Computed values

1. MoW3 (Cmmm), (0 1 0) surface plane, 8.9 Å thin film: DFT-r2SCAN work function Φ 4.80 eV
2. HfMg2O11Ta6 (P-3m1): DFT-r2SCAN magnetization M 0.00 μB/atom
3. CrFe3O6 (Cm): DFT-r2SCAN density ρ 4.86 g/cc, energy above the convex hull of competing phases 40 meV per atom, cohesive energy (E_coh) 5.29 eV atom⁻¹
4. lutetium oxybromide (P4/nmm): r²SCAN+rVV10 enthalpy of formation -3.18 eV atom⁻¹
5. Mo2NbTa (Fm-3m): DFT-r2SCAN enthalpy of formation -0.16 eV atom⁻¹
6. PdPtS2 (P4_2/m): DFT-r2SCAN enthalpy of formation -0.49 eV atom⁻¹
7. CaMnO2 (R-3m), double counting: following, kelvin: 600: PBEsol+DMFT at 600 K with no U on the anions, paramagnetic DMFT spectral gap in the paramagnetic state 2.7 eV, maximum single-axis long-lived local moment of the paramagnetic phase from DMFT 4.8 μB, largest single-axis instantaneous local moment from dynamical mean-field theory 4.82 μB
8. RbSbTe2 (R-3m): r²SCAN+rVV10 enthalpy of formation -0.61 eV atom⁻¹
9. IrRu (P4/mmm): PET-OMAD-S (machine-learned potential) B0 345 GPa
10. CsNbPo3 (P6_3/mmc): r²SCAN+rVV10 magnetization M 0.00 μB/atom
11. magnesite (magnesium carbonate) (R-3c), +1% isotropic strain within the (0001) plane: PBE+D3 theoretical bandgap energy 5.06 eV
12. B1 hafnium monocarbide: DFT-PBEsol logarithmic average phonon frequency ω_log 38.5 meV, λ⟨ω²⟩ 490 meV²
13. MnO2Zn (R-3m): DFT-r2SCAN enthalpy of formation -1.69 eV atom⁻¹
14. B2NP (I-42d): GFN1-xTB (tight binding) lowest optical phonon frequency at Γ (imaginary shown as negative) 377.9 cm^-1
15. Na2Tl2OBr2 (I4/mmm): DFT-HSE06 theoretical bandgap energy 3.18 eV
16. cubic zinc hexafluorozirconate: DFT-PBE density ρ 3.32 g/cc, energy above the convex hull of competing phases -41 meV per atom, cohesive energy (E_coh) 5.00 eV atom⁻¹
17. HfNbO8Zr2 (P-4m2), +2% strain applied along the [100] axis: MACE-MPA-0 (machine-learned potential) elastic strain energy 2.373 meV per atom, uniaxial normal stress (compression negative) 3.302 GPa
18. Rh4SiP (P4/mmm): DFT-r2SCAN integrated solar absorptance A_sol of an optically flat surface 34 %, negative of the ratio of the real to the imaginary part of the permittivity at 532 nm 0.00, optical reflectivity at a wavelength of 532 nm 50 %, luminous transmittance in daylight (10 nm film) 31 %, 532 nm reflectivity contrast between light polarizations 0 points
19. BiSbSe2Te (P2_1/m): r²SCAN+rVV10 enthalpy of formation -0.28 eV atom⁻¹
20. B6MoNb2 (R-3m): DFT-PBEsol density ρ 7.146 g/cc, mean nearest-neighbour distance 1.969 Å, unit cell dimension a 5.318 Å, c-axis length 9.866 Å, average nearest-neighbor distance around Nb (CN = 12) 2.420 Å, average nearest-neighbor distance around Mo (CN = 12) 2.414 Å
21. Na2NiO4Ti (P2/c): r²SCAN+U site magnetic moment (max.) 1.68 μB, saturation magnetization 0.00 T, energy of the lowest non-ferromagnetic order relative to the ferromagnetic state -2 meV per magnetic atom
22. CdTeO4 (I41md): r²SCAN+rVV10 density ρ 6.62 g/cc, energy above the convex hull of competing phases 142 meV per atom, cohesive energy (E_coh) 3.65 eV atom⁻¹
23. C2Ta2TiV (P3m1): MACE-MPA-0 (machine-learned potential) arithmetic mean of the Voigt and Reuss shear moduli 76.57 GPa, Hill-averaged Young's modulus 205.1 GPa, c11 405.7 GPa, c12 129.5 GPa, c13 113.3 GPa, c33 392.6 GPa
24. CoMnP (F-43m): DFT-r2SCAN magnetization M 1.00 μB/atom; vs observed: CoMnP (Pnma): saturation moment per atom = 1 μB (approximate)
25. Ti (Fm-3m), (110) surface, 22.9 Å film: DFT-PBEsol mean density of states in a window of roughly ±0.2 eV centred on EF 1.622 states/eV per atom
26. TlBa2TeO6 (R-3): DFT-r2SCAN spectral bandwidth of optical hyperbolicity 0.10 eV, C*ab 9, lightness L* 45, a* (redness/greenness) -9, CIELAB b* -3, lowest plasma energy ħω_p over all polarisations 1.56 eV
27. Al3Cu (Pm-3m): DFT-PBEsol density ρ 4.064 g/cc, mean nearest-neighbour distance 2.753 Å, unit cell dimension a 3.894 Å, average distance from the Cu site to its 12 nearest neighbors 2.753 Å
28. LiCo(SO4)F (P-1): r²SCAN+U largest strain induced by complete lithium deinsertion 6.4 %
29. Ga3Ti2Zr3 (P6_3/mcm): DFT-r2SCAN density ρ 6.43 g/cc, energy above the convex hull of competing phases -8 meV per atom, cohesive energy (E_coh) 4.96 eV atom⁻¹, electronic density of states at the Fermi level N(EF) 0.62 per eV per atom
30. TlClO3 (R3m), gap: G0W0: the Bethe-Salpeter equation (on r²SCAN's bands) S1 exciton binding energy (BSE) 1.209 eV, energy offset ΔE of the lowest optically bright exciton from the lowest singlet state 278 meV, splitting between the lowest singlet and the first non-dark singlet 0.000 meV, first bright exciton's total oscillator strength 2.79 per nm³, lowest bright exciton oscillator strength for optimally polarised light 8.4 per nm³, E(S1) − E(T1) 949.0 meV
31. CoNi2O6Te (R-3): DFT-r2SCAN theoretical bandgap energy 1.26 eV
32. AsCrRh (P-62m): DFT-PBE magnetization M 0.00 μB/atom